First-principles data

We ran r²SCAN with HSE06 band edges on C_N in BaMg₃TiN₄ (Cm) (at (0.62, 0, 0.37), Wyckoff 2a) and found that its ZPL (e⁻ capture at q = 0) is 2.07 eV, its Franck–Condon relaxation energy on electron trapping by the 0 charge state is 0.51 eV, its average phonon energy for electron capture in charge state 0 is 62 meV, its lower bound on the HR factor for electron capture at charge 0 is 8.3, its classical energy barrier to non-radiative electron capture by the defect in charge state 0 is 1.18 eV and its luminescence peak if a centre of charge 0 captures an electron radiatively is 1.56 eV.

We ran r²SCAN with HSE06 band edges on Co_Sb in CoSbS₃ (Pnma) and found that its ZPL (e⁻ capture at q = 0) is 0.55 eV, its Franck–Condon relaxation energy on electron trapping by the 0 charge state is 0.32 eV, its average phonon energy for electron capture in charge state 0 is 19 meV and its classical energy barrier to non-radiative electron capture by the defect in charge state 0 is 0.04 eV.

We ran HSE06 on V_Al in ordered Ga₀.₈₇₅Al₀.₁₂₅As (F4̄3m) and found that its zero-phonon energy for hole capture at a centre of charge -3 is 0.95 eV.

We ran r²SCAN with HSE06 band edges on Oᵢ in LaTa₃O₉ (Pnma) and found that its ZPL (e⁻ capture at q = +1) is 3.19 eV, its Franck–Condon relaxation energy on electron trapping by the +1 charge state is 1.12 eV, its average phonon energy for electron capture in charge state +1 is 64 meV, its lower bound on the HR factor for electron capture at charge +1 is 17.6, its classical energy barrier to non-radiative electron capture by the defect in charge state +1 is 0.95 eV and its luminescence peak if a centre of charge +1 captures an electron radiatively is 2.07 eV.